Calculated properties

When phenakite (Be2SiO4) is calculated with Slack's formula on r2SCAN's elastic constants, the lattice thermal conductivity at 300 K from the Slack model is 9.4 W m-1 K-1.
When BaB5O7N (P21) is calculated with Slack's formula on r2SCAN's elastic constants, the lattice thermal conductivity at 300 K from the Slack model is 18.2 W m-1 K-1.